Calculated properties

| crystal | space group | functional | result |
|---|---|---|---|
| Cs₂KCrBr₆ (cesium potassium chromium bromide) | #225 | HSE06 hybrid DFT | calculated band gap 3.20 eV |
| MgCoMn₃O₈ (magnesium cobalt manganese oxide) | #166 | r²SCAN+U | energy above hull 48 meV/atom; density 4.38 g/cm³ |